DFT results

Task: estimate the r2SCAN meta-GGA result for ScRu2Si2 in I4/mmm, tetragonal (remark: metallic, and in good metals electrons carry most of the heat).
Answer: bulk/shear modulus ratio 2.42, compressional wave velocity 6.50 km/s, S-wave velocity V_S 3.35 km/s, average acoustic velocity 3.75 km/s, θ_D 446 K and κ_ph,min 1.2 W m-1 K-1

Task: estimate the r2SCAN meta-GGA result for Ca2CuSi3 in Fmmm (remark: metallic, and in good metals electrons carry most of the heat).
Answer: bulk/shear modulus ratio 1.27, compressional wave velocity 6.94 km/s, S-wave velocity V_S 4.31 km/s, average acoustic velocity 4.75 km/s, θ_D 519 K and κ_ph,min 1.2 W m-1 K-1

Q: What does r²SCAN+rVV10 give for TlHfPS5 in P-1?
A: The bulk/shear modulus ratio is 1.89, the compressional wave velocity is 2.64 km/s, the S-wave velocity V_S is 1.47 km/s, the average acoustic velocity is 1.64 km/s, the θ_D is 167 K and the κ_ph,min is 0.36 W m-1 K-1.

Q: What does r2SCAN meta-GGA give for Ba3Ru4Ga4 in I-43m, cubic (remark: metallic, and in good metals electrons carry most of the heat)?
A: The bulk/shear modulus ratio is 2.71, the compressional wave velocity is 3.80 km/s, the S-wave velocity V_S is 1.89 km/s, the average acoustic velocity is 2.12 km/s, the θ_D is 223 K and the κ_ph,min is 0.53 W m-1 K-1.

Q: What does r2SCAN meta-GGA give for CuPSe in Pnma, orthorhombic (remark: metallic, and in good metals electrons carry most of the heat)?
A: The bulk/shear modulus ratio is 2.71, the compressional wave velocity is 4.83 km/s, the S-wave velocity V_S is 2.40 km/s, the average acoustic velocity is 2.69 km/s, the θ_D is 299 K and the κ_ph,min is 0.74 W m-1 K-1.

Q: What does r2SCAN meta-GGA give for FeNi6Pt in P4/mmm (remark: metallic, and in good metals electrons carry most of the heat)?
A: The bulk/shear modulus ratio is 2.33, the compressional wave velocity is 5.60 km/s, the S-wave velocity V_S is 2.93 km/s, the average acoustic velocity is 3.28 km/s, the θ_D is 434 K and the κ_ph,min is 1.3 W m-1 K-1.

Task: estimate the r2SCAN meta-GGA result for AgBS2 in R3c, rhombohedral.
Answer: bulk/shear modulus ratio 3.80, compressional wave velocity 3.50 km/s, S-wave velocity V_S 1.54 km/s, average acoustic velocity 1.74 km/s, θ_D 187 K and κ_ph,min 0.48 W m-1 K-1

Q: What does r2SCAN meta-GGA give for Zr2Cu2Sn in Cmmm (remark: metallic, and in good metals electrons carry most of the heat)?
A: The bulk/shear modulus ratio is 2.32, the compressional wave velocity is 4.94 km/s, the S-wave velocity V_S is 2.58 km/s, the average acoustic velocity is 2.89 km/s, the θ_D is 329 K and the κ_ph,min is 0.82 W m-1 K-1.

Task: estimate the r2SCAN meta-GGA result for Mn2Pd8Sn in C2/m (remark: metallic, and in good metals electrons carry most of the heat).
Answer: bulk/shear modulus ratio 3.03, compressional wave velocity 4.65 km/s, S-wave velocity V_S 2.23 km/s, average acoustic velocity 2.50 km/s, θ_D 300 K and κ_ph,min 0.82 W m-1 K-1

Task: estimate the r2SCAN meta-GGA result for MnCu2Zn in Fm-3m, cubic (remark: metallic, and in good metals electrons carry most of the heat).
Answer: bulk/shear modulus ratio 3.03, compressional wave velocity 4.71 km/s, S-wave velocity V_S 2.25 km/s, average acoustic velocity 2.54 km/s, θ_D 323 K and κ_ph,min 0.94 W m-1 K-1

Task: estimate the r2SCAN meta-GGA result for Ca4Ni3Zn in Pmm2 (remark: metallic, and in good metals electrons carry most of the heat).
Answer: bulk/shear modulus ratio 1.96, compressional wave velocity 4.43 km/s, S-wave velocity V_S 2.44 km/s, average acoustic velocity 2.72 km/s, θ_D 286 K and κ_ph,min 0.64 W m-1 K-1

Task: estimate the r2SCAN meta-GGA result for TaCoNiRh in Pmmm, orthorhombic (remark: metallic, and in good metals electrons carry most of the heat).
Answer: bulk/shear modulus ratio 1.87, compressional wave velocity 5.77 km/s, S-wave velocity V_S 3.22 km/s, average acoustic velocity 3.59 km/s, θ_D 456 K and κ_ph,min 1.2 W m-1 K-1

Q: What does r2SCAN meta-GGA give for ZrTi3In2N2 in P3m1, trigonal (remark: metallic, and in good metals electrons carry most of the heat)?
A: The bulk/shear modulus ratio is 1.53, the compressional wave velocity is 6.40 km/s, the S-wave velocity V_S is 3.79 km/s, the average acoustic velocity is 4.20 km/s, the θ_D is 505 K and the κ_ph,min is 1.3 W m-1 K-1.

Task: estimate the r2SCAN meta-GGA result for Sc5Si2Te in I4/mcm, tetragonal (remark: metallic, and in good metals electrons carry most of the heat).
Answer: bulk/shear modulus ratio 1.69, compressional wave velocity 6.00 km/s, S-wave velocity V_S 3.45 km/s, average acoustic velocity 3.83 km/s, θ_D 416 K and κ_ph,min 0.95 W m-1 K-1

Q: What does r2SCAN meta-GGA give for CeFeSi2 in P-1, triclinic (remark: metallic, and in good metals electrons carry most of the heat)?
A: The bulk/shear modulus ratio is 1.18, the compressional wave velocity is 5.59 km/s, the S-wave velocity V_S is 3.52 km/s, the average acoustic velocity is 3.88 km/s, the θ_D is 448 K and the κ_ph,min is 1.1 W m-1 K-1.

Q: What does r²SCAN+rVV10 give for Ca5YSe6 in C2/m, monoclinic (remark: metallic, and in good metals electrons carry most of the heat)?
A: The bulk/shear modulus ratio is 1.47, the compressional wave velocity is 5.17 km/s, the S-wave velocity V_S is 3.09 km/s, the average acoustic velocity is 3.42 km/s, the θ_D is 347 K and the κ_ph,min is 0.73 W m-1 K-1.

Task: estimate the r2SCAN meta-GGA result for Nb3Sb2Te5 in I-43m, cubic.
Answer: bulk/shear modulus ratio 1.40, compressional wave velocity 4.91 km/s, S-wave velocity V_S 2.97 km/s, average acoustic velocity 3.28 km/s, θ_D 338 K and κ_ph,min 0.72 W m-1 K-1

Task: estimate the r2SCAN meta-GGA result for Nb5Pt in Cmmm, orthorhombic (remark: metallic, and in good metals electrons carry most of the heat).
Answer: bulk/shear modulus ratio 2.90, compressional wave velocity 5.27 km/s, S-wave velocity V_S 2.56 km/s, average acoustic velocity 2.88 km/s, θ_D 330 K and κ_ph,min 0.86 W m-1 K-1

Task: estimate the r2SCAN meta-GGA result for Hf2ZrCo2Pd2As4 in Pm (remark: metallic, and in good metals electrons carry most of the heat).
Answer: bulk/shear modulus ratio 2.31, compressional wave velocity 4.83 km/s, S-wave velocity V_S 2.53 km/s, average acoustic velocity 2.83 km/s, θ_D 329 K and κ_ph,min 0.84 W m-1 K-1

Task: estimate the r2SCAN meta-GGA result for 8-manganese tetraphosphide in C2/c, monoclinic.
Answer: bulk/shear modulus ratio 1.13, compressional wave velocity 8.70 km/s, S-wave velocity V_S 5.54 km/s, average acoustic velocity 6.09 km/s, θ_D 745 K and κ_ph,min 1.9 W m-1 K-1

Q: What does r2SCAN meta-GGA give for GeTa3S6 in P63/mcm, hexagonal (remark: metallic, and in good metals electrons carry most of the heat)?
A: The bulk/shear modulus ratio is 1.40, the compressional wave velocity is 4.61 km/s, the S-wave velocity V_S is 2.79 km/s, the average acoustic velocity is 3.08 km/s, the θ_D is 340 K and the κ_ph,min is 0.78 W m-1 K-1.

Q: What does r2SCAN meta-GGA give for HfTiInC in P-3m1, trigonal (remark: metallic, and in good metals electrons carry most of the heat)?
A: The bulk/shear modulus ratio is 1.34, the compressional wave velocity is 5.51 km/s, the S-wave velocity V_S is 3.37 km/s, the average acoustic velocity is 3.73 km/s, the θ_D is 437 K and the κ_ph,min is 1.1 W m-1 K-1.

Task: estimate the r2SCAN meta-GGA result for Ru3Al2Si3 in P-1, triclinic.
Answer: bulk/shear modulus ratio 1.66, compressional wave velocity 7.38 km/s, S-wave velocity V_S 4.27 km/s, average acoustic velocity 4.74 km/s, θ_D 586 K and κ_ph,min 1.5 W m-1 K-1

Q: What does r2SCAN meta-GGA give for Sc3BiP2 in P63/mmc (remark: metallic, and in good metals electrons carry most of the heat)?
A: The bulk/shear modulus ratio is 1.93, the compressional wave velocity is 5.30 km/s, the S-wave velocity V_S is 2.94 km/s, the average acoustic velocity is 3.27 km/s, the θ_D is 352 K and the κ_ph,min is 0.81 W m-1 K-1.

Q: What does r2SCAN meta-GGA give for CoRh2 in Cm, monoclinic (remark: metallic, and in good metals electrons carry most of the heat)?
A: The bulk/shear modulus ratio is 2.18, the compressional wave velocity is 5.89 km/s, the S-wave velocity V_S is 3.14 km/s, the average acoustic velocity is 3.51 km/s, the θ_D is 444 K and the κ_ph,min is 1.2 W m-1 K-1.

Q: What does r2SCAN meta-GGA give for Cu5Zn2Ga in I4/mmm, tetragonal (remark: metallic, and in good metals electrons carry most of the heat)?
A: The bulk/shear modulus ratio is 3.31, the compressional wave velocity is 4.76 km/s, the S-wave velocity V_S is 2.21 km/s, the average acoustic velocity is 2.49 km/s, the θ_D is 321 K and the κ_ph,min is 0.96 W m-1 K-1.

Task: estimate the r2SCAN meta-GGA result for Ta5VRu4 in P4/mmm, tetragonal (remark: metallic, and in good metals electrons carry most of the heat).
Answer: bulk/shear modulus ratio 2.77, compressional wave velocity 5.09 km/s, S-wave velocity V_S 2.51 km/s, average acoustic velocity 2.82 km/s, θ_D 335 K and κ_ph,min 0.90 W m-1 K-1

Q: What does r²SCAN+rVV10 give for SrLa2Te3 in Immm, orthorhombic (remark: metallic, and in good metals electrons carry most of the heat)?
A: The bulk/shear modulus ratio is 1.95, the compressional wave velocity is 3.82 km/s, the S-wave velocity V_S is 2.11 km/s, the average acoustic velocity is 2.35 km/s, the θ_D is 215 K and the κ_ph,min is 0.42 W m-1 K-1.

Q: What does r2SCAN meta-GGA give for La5YMg4 in P4/mmm, tetragonal (remark: metallic, and in good metals electrons carry most of the heat)?
A: The bulk/shear modulus ratio is 1.69, the compressional wave velocity is 3.65 km/s, the S-wave velocity V_S is 2.10 km/s, the average acoustic velocity is 2.33 km/s, the θ_D is 218 K and the κ_ph,min is 0.43 W m-1 K-1.

Q: What does r2SCAN meta-GGA give for Ca2La2In2N in I41/amd (remark: metallic, and in good metals electrons carry most of the heat)?
A: The bulk/shear modulus ratio is 1.54, the compressional wave velocity is 4.31 km/s, the S-wave velocity V_S is 2.54 km/s, the average acoustic velocity is 2.82 km/s, the θ_D is 282 K and the κ_ph,min is 0.59 W m-1 K-1.

Q: What does r2SCAN meta-GGA give for CaNi3Cu2 in P6/mmm, hexagonal (remark: metallic, and in good metals electrons carry most of the heat)?
A: The bulk/shear modulus ratio is 2.00, the compressional wave velocity is 5.52 km/s, the S-wave velocity V_S is 3.02 km/s, the average acoustic velocity is 3.37 km/s, the θ_D is 418 K and the κ_ph,min is 1.1 W m-1 K-1.

Q: What does r²SCAN+U give for Y2NiPdO6 in P21/c, monoclinic?
A: The bulk/shear modulus ratio is 2.44, the compressional wave velocity is 6.70 km/s, the S-wave velocity V_S is 3.44 km/s, the average acoustic velocity is 3.86 km/s, the θ_D is 512 K and the κ_ph,min is 1.5 W m-1 K-1.